Simulation summary

PBEsol gives MgCa<sub>2</sub>Te<sub>3</sub> [P-3m1] a n<sub>avg</sub> (long-wavelength limit, mean over directions) of 2.724 and an extraordinary minus ordinary refractive index of 0.007.
r2SCAN gives AlNi [Pmmn] a wavenumber of the lowest-lying optical phonon at the Brillouin zone centre (negative if imaginary) of 109.0 cm^-1.
MS-PBEl predicts that InMg<sub>3</sub>Pt<sub>2</sub> [Pn-3m] has an average volume per atom of 21 Å³ per atom.
r2SCAN+U predicts that NbFe<sub>2</sub>Sr<sub>3</sub>O<sub>9</sub> [P-3m1] (remark: metallic, and in good metals electrons carry most of the heat) has a bulk-to-shear modulus ratio of 1.92, a longitudinal sound velocity of 7.19 km/s, a transverse sound velocity of 3.98 km/s, a v<sub>m</sub> of 4.44 km/s, a Debye temperature of 574 K and an amorphous limit of the lattice thermal conductivity of 1.6 W/(m K).
r2SCAN+rVV10 gives a film of IrO<sub>2</sub> (101) (P4<sub>2</sub>/mnm) on MgV<sub>2</sub>O<sub>6</sub> (001) (C2/m) (remark: this method failed a lab check: work of separation) a W<sub>sep</sub> of 1.63 J m-2.
r2SCAN+rVV10 gives InCsTe<sub>2</sub> [C2/c] an E<sub>form</sub> of -0.9 eV atom⁻¹.
r2SCAN+rVV10 gives a statistically disordered mixed crystal of Pb<sub>0.745</sub>Sr<sub>0.255</sub>S [Fm-3m] a mixing energy of 2.7 meV per atom, a ΔH<sub>mix</sub>/[x(1 − x)] of 0.029 eV per shared site, a theoretical density of 6.53 g cm⁻³ and a volume in excess of the Vegard's law prediction of 0.3 %.
r2SCAN gives Nb<sub>2</sub>ZrP [Cmcm] an E<sub>form</sub> of -0.9 eV atom⁻¹.
r2SCAN+rVV10 gives La2ZrSe5 [Pnma] (at 600 K) a lattice thermal conductivity κ<sub>L</sub> in the a direction of 0.70 W/(m K), a κ<sub>L</sub>,b of 1.1 W/(m K) and a phonon thermal conductivity parallel to c of 0.98 W/(m K).
phonons alone in r2SCAN, at 300 K predicts that TbCoSi2 [Cmcm] has an electron MFP at 300 K (r²SCAN, incl. SOC correction if any) of 5.3 nm and a ρ<sub>ph</sub>(300 K) of 24.96 μΩ cm.
HSE06 gives Sn migration by the vacancy mechanism in ZnTe [F-43m] (zinc-blende, on Zn's site, paired with a vacancy of Zn, charge 0) a three-dimensional migration energy of 1.40 eV and a maximum E<sub>saddle</sub> among steps that move the dopant of 1.37 eV.
HSE06+SOC predicts that holes in CuYBaTe<sub>3</sub> [Cmcm] has a Seebeck coefficient at 900 K and a carrier concentration of 1e+18 cm⁻³ of 534 uV/K, a Seebeck coefficient at 900 K and a carrier concentration of 1e+19 cm⁻³ of 372 uV/K, a Seebeck coefficient at 900 K and a carrier concentration of 1e+20 cm⁻³ of 196 uV/K and a Seebeck coefficient at 900 K and a carrier concentration of 1e+21 cm⁻³ of 60 uV/K.
r2SCAN+rVV10 gives BaSb<sub>2</sub>As [C2/m] an imaginary part of the interband dielectric function at 3 eV of 15 and an imaginary part of the interband dielectric function at 5 eV of 8.7.
r2SCAN+rVV10 gives PdSeO<sub>4</sub> [C2/c] a theoretical density of 4.92 g cm⁻³, a formation energy with respect to competing phases of 96 meV per atom and a cohesive energy of the solid of 3.67 eV atom⁻¹.
r2SCAN gives Sn<sub>4</sub>In<sub>3</sub>ZnBa<sub>2</sub> [P-4m2] a spectral reflectance R(λ) at 450 nm of 61 %, a spectral reflectance R(λ) at 550 nm of 61 %, a spectral reflectance R(λ) at 633 nm of 60 % and a spectral reflectance R(λ) at 650 nm of 59 %.
r2SCAN gives Mg2ZrRh4Sn [P4/mmm] (remark: metallic, and in good metals electrons carry most of the heat) a bulk-to-shear modulus ratio of 2.39, a longitudinal sound velocity of 5.38 km/s, a transverse sound velocity of 2.79 km/s, a v<sub>m</sub> of 3.12 km/s, a Debye temperature of 370 K and an amorphous limit of the lattice thermal conductivity of 0.97 W/(m K).
r2SCAN+rVV10 predicts that Au<sub>2</sub>BaGeSe<sub>2</sub>S<sub>2</sub> [C2] has a V<sub>zz</sub> at the Ba nucleus of -6.66 ×10²¹ V/m², an EFG asymmetry (Ba) of 0.72, an unsigned quadrupole coupling constant (QCC) of Ba of 38.0 MHz, a highest-frequency Ba NQR line of 20.6 MHz and a V<sub>zz</sub> at the Ge nucleus of 0.35 ×10²¹ V/m².
r2SCAN+D3(BJ) predicts that romarchite (SnO) (-1% uniaxial strain along [110]) has a wavenumber of the lowest-lying optical phonon at the Brillouin zone centre (negative if imaginary) of 116.4 cm^-1.
r2SCAN predicts that Y2ZrRhPt2Zn3 [Amm2] has a V<sub>zz</sub> at the Rh nucleus of -8.92 ×10²¹ V/m² and an EFG asymmetry (Rh) of 0.91.
r2SCAN predicts that CaAu6Sb2 [C2/m] has an average Bader charge of Ca of 1.50 e, an average Bader charge of Au of -0.43 e and an average Bader charge of Sb of 0.53 e.
r2SCAN gives Zr3AuC [Cmcm] a K<sub>0</sub> of 149 GPa.
r2SCAN gives Cu5Zn [P-62m] a Cu 3d partial density of states at the Fermi level per eV per Cu atom of 0.088 and a Zn 3d partial density of states at the Fermi level per eV per Zn atom of 0.008.
r2SCAN+rVV10 gives Fr2Li3At5 [C2/m] a V<sub>zz</sub> at the Fr nucleus of -7.87 ×10²¹ V/m² and an EFG asymmetry (Fr) of 0.92.
HSE06 predicts that NaTlSiO₄ [Pnma] has a calculated direct band gap of 2.96 eV, a calculated band-gap energy (incl. SOC) of 2.90 eV and a calculated E<sub>g</sub>^dir (with SOC) of 2.96 eV.